Formula, Symmetry, Theory, Result
C20H18N4, P-1, BEEF-vdW, volume of the conventional unit cell (Z = 1) 437.7 Å³
titanium(IV) oxide (TiO2), P3221, DFT (PBEsol), volume of the conventional unit cell (Z = 3) 177.3 Å³
SnVS4, P2/m, DFT-LDA, volume of the conventional unit cell 112.0 Å³; number of formula units Z 1; volume per atom 18.66 Å³
CuAgRbBr4, P4/nmm, DFT (PBEsol), volume of the conventional unit cell 476.2 Å³; number of formula units Z 2
ilmenite-type sodium metabismuthate, -, DFT (PBEsol), volume of the conventional unit cell (hexagonal axes) 436.5 Å³; number of formula units Z 6
NaSnP, R-3m, r2SCAN+rVV10, "volume of the conventional unit cell (hexagonal axes, 18 atoms) 450.4 Å³"
Al2RhLi3, P4/mmm, DFT (r2SCAN), volume of the conventional unit cell 95.64 Å³; number of formula units Z 1
TaBa2N3, Cmce, DFT (r2SCAN), volume of the conventional unit cell 977.8 Å³; number of formula units Z 8
BiZn2O6As, Pnma, r2SCAN+rVV10, volume of the conventional unit cell 513.2 Å³; number of formula units Z 4
TaLaSr2As4, C2/m, DFT (PBEsol), volume of the conventional unit cell 410.3 Å³; number of formula units Z 2; volume per atom 25.64 Å³
BiKSTe, Cm, PET-OMAD-S+D3(BJ) (machine-learned potential), volume of the conventional unit cell (32 atoms) 952.3 Å³
Bi3GaSe6, C2, r2SCAN+rVV10, volume of the conventional unit cell (Z = 4) 1145 Å³
AlScN2, R-3m, PET-OMat-S (machine-learned potential), volume of the conventional unit cell (hexagonal axes) 239.7 Å³; number of formula units Z 6; volume per atom 9.987 Å³
BiCdO2I, I4mm, r2SCAN+rVV10, volume of the conventional unit cell 203.7 Å³; number of formula units Z 2
zinc tin diarsenide (ZnSnAs2), R3m, DFT (PBEsol), "volume of the conventional unit cell (hexagonal axes, 12 atoms) 300.1 Å³; volume per atom 25.01 Å³"
tetragonal iron monotelluride, -, PBE+D3, volume of the conventional unit cell (Z = 2) 81.72 Å³